Simulation summary

Task: estimate the r²SCAN result for GaAuO3 (space group #65).
Answer: unit cell volume 230.0 Å³ and number of formula units Z 4

Task: estimate the r²SCAN result for rhombohedral cesium germanium triiodide.
Answer: unit cell volume (hexagonal axes) 661.8 Å³, number of formula units Z 3 and volume per atom 44.12 Å³

Task: estimate the vdW-DF-cx result for PtAlF6 (space group C2/m).
Answer: unit cell volume (Z = 2) 198.9 Å³

Q: What does r²SCAN give for Lu2NiB3C3Bi (space group R3)?
A: The unit cell volume (hexagonal axes, Z = 3) is 436.5 Å³.

Q: What does Stillinger-Weber (force field) give for CdZnSe2 (space group #115)?
A: The unit cell volume is 100.4 Å³ and the number of formula units Z is 1.

Task: estimate the MACE-MPA-0 (machine-learned potential) result for CdSe (space group P63/mmc).
Answer: unit cell volume (Z = 2) 95.60 Å³ and volume per atom 23.90 Å³

Task: estimate the r²SCAN result for AgInO(AsO4) (space group #2).
Answer: unit cell volume 424.6 Å³, number of atoms in the cell 32 and volume per atom 13.27 Å³

Task: estimate the PBE0 result for potassium chlorate(VII) (space group #88).
Answer: unit cell volume (24 atoms) 375.8 Å³